Simulation summary

With r2SCAN, we obtain for Ca2AlGe2 (P4/mbm) an energy above hull of 80 meV/atom, a cohesive energy of 3.68 eV/atom, a states at Fermi level of 0.41 per eV per atom, an unenhanced Sommerfeld coefficient of 4.85 mJ/(mol K²) and a density of 3.76 g/cm³.

Calculations on Al5Fe4W (P4/mmm) with r2SCAN yield an energy above hull of 49 meV/atom, a cohesive energy of 4.63 eV/atom, a states at Fermi level of 0.38 per eV per atom, an unenhanced Sommerfeld coefficient of 8.9 mJ/(mol K²), a density of 6.78 g/cm³ and a formation energy with spin-orbit coupling of -0.174 eV/atom.

With r2SCAN, we obtain for Ag2Pt2B (P4/mbm) an energy above hull of 0.0 meV/atom, a cohesive energy of 4.85 eV/atom, a states at Fermi level of 0.13 per eV per atom, an unenhanced Sommerfeld coefficient of 1.55 mJ/(mol K²), a density of 13.37 g/cm³ and a formation energy with spin-orbit coupling of -0.169 eV/atom.

With r2SCAN, we obtain for ZnNiU (P-62m) an energy above hull of 46 meV/atom, a cohesive energy of 4.06 eV/atom, a states at Fermi level of 0.63 per eV per atom, an unenhanced Sommerfeld coefficient of 4.44 mJ/(mol K²), a density of 11.86 g/cm³ and a formation energy with spin-orbit coupling of -0.230 eV/atom.

Calculations on cementite-type Pd3P with r2SCAN yield an energy above hull of 0.0 meV/atom, a cohesive energy of 4.43 eV/atom, a states at Fermi level of 0.32 per eV per atom, an unenhanced Sommerfeld coefficient of 3.04 mJ/(mol K²) and a density of 9.92 g/cm³. In experiments on Pd3P (Pnma), the density is 10.275 g/cm³ (x-ray).

With r2SCAN, we obtain for Au5AgSc6 (Cmmm) an energy above hull of 3 meV/atom, a cohesive energy of 4.45 eV/atom, a states at Fermi level of 0.62 per eV per atom, an unenhanced Sommerfeld coefficient of 17.5 mJ/(mol K²), a density of 9.68 g/cm³ and a formation energy with spin-orbit coupling of -0.799 eV/atom.

With r2SCAN, we obtain for CrW4Ta3 (P4/mmm) an energy above hull of 92 meV/atom, a cohesive energy of 7.41 eV/atom, a states at Fermi level of 0.46 per eV per atom, an unenhanced Sommerfeld coefficient of 8.72 mJ/(mol K²), a density of 17.21 g/cm³ and a formation energy with spin-orbit coupling of -0.004 eV/atom.

With r2SCAN, we obtain for Sr2Ir3Zn9 (C2/c) an energy above hull of 43 meV/atom, a cohesive energy of 3.04 eV/atom, a states at Fermi level of 0.43 per eV per atom, an unenhanced Sommerfeld coefficient of 14.1 mJ/(mol K²), a density of 9.01 g/cm³ and a formation energy with spin-orbit coupling of -0.304 eV/atom.